First-principles data

When NbRuSb half-Heusler is calculated with DFT-r2SCAN, the centre wavenumber of the strongest Raman band is 187 1/cm, the percent of the area under the Raman spectrum due to the strongest band is 79, the absolute Raman scattering efficiency of the strongest line is 10000 ×10⁻⁹ per cm per sr, the total Raman scattering efficiency is 13000 ×10⁻⁹ per cm per sr and the average high-frequency dielectric constant ε$_{∞}$ is 20.12. When hydrohalite (NaCl·2H$_{2}$O) is calculated with r²SCAN+rVV10 and r²SCAN, the centre wavenumber of the strongest Raman band is 3530 1/cm, the percent of the area under the Raman spectrum due to the strongest band is 24, the absolute Raman scattering efficiency of the strongest line is 59 ×10⁻⁹ per cm per sr, the total Raman scattering efficiency is 250 ×10⁻⁹ per cm per sr and the average high-frequency dielectric constant ε$_{∞}$ is 2.21. When BaSiO3 (R-3m) is calculated with DFT-r2SCAN, the centre wavenumber of the strongest Raman band is 403 1/cm, the percent of the area under the Raman spectrum due to the strongest band is 37, the absolute Raman scattering efficiency of the strongest line is 31 ×10⁻⁹ per cm per sr, the total Raman scattering efficiency is 82 ×10⁻⁹ per cm per sr and the average high-frequency dielectric constant ε$_{∞}$ is 3.66. When CsH$_{2}$PO$_{4}$ (CDP) (P2$_{1}$) is calculated with DFT-r2SCAN, the centre wavenumber of the strongest Raman band is 2948 1/cm, the percent of the area under the Raman spectrum due to the strongest band is 27, the absolute Raman scattering efficiency of the strongest line is 48 ×10⁻⁹ per cm per sr, the total Raman scattering efficiency is 180 ×10⁻⁹ per cm per sr and the average high-frequency dielectric constant ε$_{∞}$ is 2.31. When Y6TeO12 (R-3) is calculated with DFT-r2SCAN, the centre wavenumber of the strongest Raman band is 702 1/cm, the percent of the area under the Raman spectrum due to the strongest band is 39, the absolute Raman scattering efficiency of the strongest line is 180 ×10⁻⁹ per cm per sr, the total Raman scattering efficiency is 470 ×10⁻⁹ per cm per sr and the average high-frequency dielectric constant ε$_{∞}$ is 3.86. We ran DFT-r2SCAN on Zr2FeNiSb2 (R3m) and found that its centre wavenumber of the strongest Raman band is 208 1/cm, its percent of the area under the Raman spectrum due to the strongest band is 24, its absolute Raman scattering efficiency of the strongest line is 4200 ×10⁻⁹ per cm per sr, its total Raman scattering efficiency is 18000 ×10⁻⁹ per cm per sr and its average high-frequency dielectric constant ε$_{∞}$ is 19.01. We ran DFT-r2SCAN on BaSrSiO$_{4}$ (P2$_{1}$2$_{1}$2$_{1}$) and found that its centre wavenumber of the strongest Raman band is 833 1/cm, its percent of the area under the Raman spectrum due to the strongest band is 30, its absolute Raman scattering efficiency of the strongest line is 37 ×10⁻⁹ per cm per sr, its total Raman scattering efficiency is 120 ×10⁻⁹ per cm per sr and its average high-frequency dielectric constant ε$_{∞}$ is 3.24. When Tl3VO4 (Imm2) is calculated with DFT-r2SCAN, the centre wavenumber of the strongest Raman band is 299 1/cm, the percent of the area under the Raman spectrum due to the strongest band is 27, the absolute Raman scattering efficiency of the strongest line is 520 ×10⁻⁹ per cm per sr, the total Raman scattering efficiency is 1900 ×10⁻⁹ per cm per sr and the average high-frequency dielectric constant ε$_{∞}$ is 5.20. We ran DFT-r2SCAN on BiCrO$_{4}$F (C2/m) and found that its centre wavenumber of the strongest Raman band is 885 1/cm, its percent of the area under the Raman spectrum due to the strongest band is 19, its absolute Raman scattering efficiency of the strongest line is 870 ×10⁻⁹ per cm per sr, its total Raman scattering efficiency is 4500 ×10⁻⁹ per cm per sr and its average high-frequency dielectric constant ε$_{∞}$ is 4.28. When Na3VO3S (R3c) is calculated with DFT-r2SCAN, the centre wavenumber of the strongest Raman band is 847 1/cm, the percent of the area under the Raman spectrum due to the strongest band is 25, the absolute Raman scattering efficiency of the strongest line is 140 ×10⁻⁹ per cm per sr, the total Raman scattering efficiency is 570 ×10⁻⁹ per cm per sr and the average high-frequency dielectric constant ε$_{∞}$ is 3.13. We ran DFT-r2SCAN on Bi$_{3}$O$_{3}$(AsO$_{4}$) (R3m) and found that its centre wavenumber of the strongest Raman band is 98 1/cm, its percent of the area under the Raman spectrum due to the strongest band is 24, its absolute Raman scattering efficiency of the strongest line is 610 ×10⁻⁹ per cm per sr, its total Raman scattering efficiency is 2500 ×10⁻⁹ per cm per sr and its average high-frequency dielectric constant ε$_{∞}$ is 4.96. When KNO$_{2}$ (potassium nitrite) (Cm) is calculated with DFT-r2SCAN, the centre wavenumber of the strongest Raman band is 135 1/cm, the percent of the area under the Raman spectrum due to the strongest band is 41, the absolute Raman scattering efficiency of the strongest line is 120 ×10⁻⁹ per cm per sr, the total Raman scattering efficiency is 300 ×10⁻⁹ per cm per sr and the average high-frequency dielectric constant ε$_{∞}$ is 2.05.